## ZnAgIn2Al6 (space group Amm2, orthorhombic)
BEEF-vdW results
density of states within about 0.4 eV of the Fermi level: 0.354 states/eV per atom
shear modulus (Hill average): 27.34 GPa
Young's modulus (Hill average): 70.62 GPa
highest zone-centre vibration of the computed cell: 349.5 cm⁻¹
energy of mixing from ZnInAl3 and AgInAl3 in the Cm structure: -1.396 meV/atom
Poisson's ratio (Hill average): 0.291

## tetragonal SnO2(110) on β-Mg2Si(110)
r²SCAN+rVV10 results
work of separation: 1.75 J/m²
shortest distance across: 1.79 Å
interface dipole: 1.48 eV

## Ca6MoWO12 (space group R-3, rhombohedral), +3% uniaxial strain parallel to [11-20]
HSE06 results
calculated smallest direct gap: 4.115 eV

## Sc4GeS3 (space group I4/mmm)
r²SCAN results
colour CIELAB (L*): 65
colour CIELAB (a*): -3
colour CIELAB (b*): 1
colour CIELAB (C*): 3

## C14H8CuN6O2 (space group P-1, triclinic)
r²SCAN+rVV10 results
field gradient Vzz (Cu): 2.49 ×10²¹ V/m²
field gradient's asymmetry (Cu): 0.86
quadrupole coupling size (Cu): 13.2 MHz
highest NQR line (Cu): 7.38 MHz
field gradient Vzz (O): -20.1 ×10²¹ V/m²
field gradient's asymmetry (O): 0.93

## MgCd3O4 (space group Pmmm, orthorhombic)
r²SCAN results
bulk over shear modulus: 2.40
longitudinal sound speed: 5.71 km/s
transverse sound speed: 2.95 km/s
mean sound speed: 3.30 km/s
Debye temperature: 427 K
minimum lattice thermal conductivity: 1.2 W/(m K)

## BaY2O4 (space group Fd-3m, cubic)
HSE06 results
calculated least direct gap: 5.24 eV
calculated band gap with spin-orbit coupling: 4.81 eV

## RuIrCuSi (space group F-43m, cubic)
r²SCAN results
remark: metallic, and in good metals electrons carry most of the heat
bulk over shear modulus: 2.39
longitudinal sound speed: 5.83 km/s
transverse sound speed: 3.02 km/s
mean sound speed: 3.38 km/s
Debye temperature: 433 K
minimum lattice thermal conductivity: 1.2 W/(m K)